DFT results

compound	space group	functional	result
Sc<sub>3</sub>Cu<sub>2</sub>Sn<sub>3</sub>	P-62m	PBEsol	cell volume (8 atoms) 155.3 Å³
Ag<sub>2</sub>CuUCl<sub>8</sub>	P2/m	r2SCAN+rVV10	unit-cell volume (Z = 1) 289.3 Å³; volume per atom 24.11 Å³
LiVF<sub>6</sub>	Fm-3m	PBEsol	unit cell volume (Z = 4) 441.3 Å³; volume per atom 13.79 Å³
B<sub>3</sub>N<sub>2</sub>As	P3m1	r2SCAN	cell volume V (6 atoms) 49.84 Å³